{"compound": "tetragonal RuIn2", "space_group": "#123", "method": "PET-MAD-S 1.6 (machine-learned potential)", "Voigt–Reuss–Hill shear modulus [GPa]": 57.16, "isotropic Young's modulus in the Voigt–Reuss–Hill (VRH) scheme [GPa]": 146.1, "Hill-averaged Poisson ratio": 0.278, "longitudinal wave speed c_L in a polycrystal [km s⁻¹]": 4.648, "aggregate shear-wave velocity V_S [km s⁻¹]": 2.579, "Debye temperature from elastic wave velocities [K]": 308.5}
{"compound": "orthorhombic Sr2Ni4SiGe3", "space_group": "#38", "method": "MACE-MPA-0 (machine-learned potential)", "Voigt–Reuss–Hill shear modulus [GPa]": 36.74, "isotropic Young's modulus in the Voigt–Reuss–Hill (VRH) scheme [GPa]": 91.65, "max. Γ phonon freq. (computed cell) [cm⁻¹]": 296.9, "ΔE_mix vs. I4/mmm SrNi2Si2 and I4/mmm SrNi2Ge2 [meV per atom]": -5.155, "Hill-averaged Poisson ratio": 0.247, "longitudinal wave speed c_L in a polycrystal [km s⁻¹]": 4.231}
{"compound": "Al4SnGeTe2", "space_group": "I-4", "method": "MACE-MPA-0 (machine-learned potential)", "Voigt–Reuss–Hill shear modulus [GPa]": 19.66, "isotropic Young's modulus in the Voigt–Reuss–Hill (VRH) scheme [GPa]": 51.94, "max. Γ phonon freq. (computed cell) [cm⁻¹]": 309.6, "ΔE_mix vs. I-42d Al2GeTe and I-42d Al2SnTe [meV per atom]": 0.188, "Hill-averaged Poisson ratio": 0.321, "longitudinal wave speed c_L in a polycrystal [km s⁻¹]": 4.331}
{"compound": "cubic Sc3Zn", "space_group": "#221", "method": "MACE-MPA-0 (machine-learned potential)", "Voigt–Reuss–Hill shear modulus [GPa]": 30.98, "isotropic Young's modulus in the Voigt–Reuss–Hill (VRH) scheme [GPa]": 78.64, "C11 [GPa]": 81.14, "C12 [GPa]": 44.70, "C44 [GPa]": 44.20, "Hill-averaged Poisson ratio": 0.269}
{"compound": "rhombohedral LaY3HfZr3O14", "space_group": "#166", "method": "SevenNet-0 (machine-learned potential)", "Voigt–Reuss–Hill shear modulus [GPa]": 79.96, "isotropic Young's modulus in the Voigt–Reuss–Hill (VRH) scheme [GPa]": 205.8, "C11 [GPa]": 265.4, "C12 [GPa]": 109.2, "C13 [GPa]": 109.8, "C33 [GPa]": 259.6}
{"compound": "tetragonal CeIrAl4Ga2", "space_group": "#123", "method": "DFT-PBEsol", "Voigt–Reuss–Hill shear modulus [GPa]": 60.72, "isotropic Young's modulus in the Voigt–Reuss–Hill (VRH) scheme [GPa]": 152.8, "C11 [GPa]": 185.6, "C12 [GPa]": 62.43, "C13 [GPa]": 70.15, "C33 [GPa]": 171.2}
{"compound": "Ca2PtO4", "space_group": "Cmmm", "method": "DFT-PBEsol", "Voigt–Reuss–Hill shear modulus [GPa]": 51.49, "isotropic Young's modulus in the Voigt–Reuss–Hill (VRH) scheme [GPa]": 132.7, "Hill-averaged Poisson ratio": 0.288, "longitudinal wave speed c_L in a polycrystal [km s⁻¹]": 5.545, "aggregate shear-wave velocity V_S [km s⁻¹]": 3.024}
{"compound": "trigonal InAl2BSb4", "space_group": "#156", "method": "MACE-MPA-0 (machine-learned potential)", "Voigt–Reuss–Hill shear modulus [GPa]": 22.30, "isotropic Young's modulus in the Voigt–Reuss–Hill (VRH) scheme [GPa]": 58.71, "C11 [GPa]": 79.56, "C12 [GPa]": 36.89, "C13 [GPa]": 35.41, "C33 [GPa]": 109.8}
{"compound": "MgHgMn2Te4", "space_group": "R3m", "method": "DFT-PBEsol", "remark": "not the ground state", "Voigt–Reuss–Hill shear modulus [GPa]": 11.51, "isotropic Young's modulus in the Voigt–Reuss–Hill (VRH) scheme [GPa]": 31.51, "C11 [GPa]": 59.62, "C12 [GPa]": 33.48, "C13 [GPa]": 28.81, "C33 [GPa]": 59.56}
{"compound": "tetragonal Mn2Co2Pt2AlGa", "space_group": "#115", "system": "1 + 1 superlattice", "method": "PET-OMat-S (machine-learned potential)", "Voigt–Reuss–Hill shear modulus [GPa]": 64.81, "isotropic Young's modulus in the Voigt–Reuss–Hill (VRH) scheme [GPa]": 172.6, "Hill-averaged Poisson ratio": 0.332, "longitudinal wave speed c_L in a polycrystal [km s⁻¹]": 4.829, "aggregate shear-wave velocity V_S [km s⁻¹]": 2.422, "Debye temperature from elastic wave velocities [K]": 340.3}
{"compound": "ZrRuPtZn", "space_group": "Pmmm", "method": "SevenNet-l3i5 (machine-learned potential)", "Voigt–Reuss–Hill shear modulus [GPa]": 48.45, "isotropic Young's modulus in the Voigt–Reuss–Hill (VRH) scheme [GPa]": 134.0, "Hill-averaged Poisson ratio": 0.383, "longitudinal wave speed c_L in a polycrystal [km s⁻¹]": 4.697, "aggregate shear-wave velocity V_S [km s⁻¹]": 2.046, "Debye temperature from elastic wave velocities [K]": 271.7}
{"compound": "orthorhombic B5N3Sb2", "space_group": "#44", "method": "PET-MAD-S 1.6 (machine-learned potential)", "Voigt–Reuss–Hill shear modulus [GPa]": 55.60, "isotropic Young's modulus in the Voigt–Reuss–Hill (VRH) scheme [GPa]": 138.4, "Hill-averaged Poisson ratio": 0.245, "longitudinal wave speed c_L in a polycrystal [km s⁻¹]": 5.622, "aggregate shear-wave velocity V_S [km s⁻¹]": 3.268, "Debye temperature from elastic wave velocities [K]": 487.9}
{"compound": "trigonal CsKNaSb", "space_group": "#164", "method": "MACE-MPA-0 (machine-learned potential)", "Voigt–Reuss–Hill shear modulus [GPa]": 7.92, "isotropic Young's modulus in the Voigt–Reuss–Hill (VRH) scheme [GPa]": 19.53, "C11 [GPa]": 29.48, "C12 [GPa]": 9.69, "C13 [GPa]": 6.87, "C33 [GPa]": 13.33}
{"compound": "hexagonal KCaYF6", "space_group": "#174", "method": "PET-MAD-S 1.6 (machine-learned potential)", "Voigt–Reuss–Hill shear modulus [GPa]": 39.50, "isotropic Young's modulus in the Voigt–Reuss–Hill (VRH) scheme [GPa]": 102.4, "Hill-averaged Poisson ratio": 0.296, "longitudinal wave speed c_L in a polycrystal [km s⁻¹]": 5.877, "aggregate shear-wave velocity V_S [km s⁻¹]": 3.164, "Debye temperature from elastic wave velocities [K]": 445.1}
{"compound": "monoclinic Rb2BaThTe4", "space_group": "#10", "method": "PET-OMat-S+D3(BJ) (machine-learned potential)", "Voigt–Reuss–Hill shear modulus [GPa]": 13.43, "isotropic Young's modulus in the Voigt–Reuss–Hill (VRH) scheme [GPa]": 34.07, "Hill-averaged Poisson ratio": 0.268, "longitudinal wave speed c_L in a polycrystal [km s⁻¹]": 2.849, "aggregate shear-wave velocity V_S [km s⁻¹]": 1.603, "Debye temperature from elastic wave velocities [K]": 153.1}
{"compound": "Zn7Se2Te5", "space_group": "R3m", "method": "PET-MAD-S 1.6 (machine-learned potential)", "Voigt–Reuss–Hill shear modulus [GPa]": 25.14, "isotropic Young's modulus in the Voigt–Reuss–Hill (VRH) scheme [GPa]": 64.56, "C11 [GPa]": 87.69, "C12 [GPa]": 32.17, "C13 [GPa]": 28.33, "C33 [GPa]": 95.88}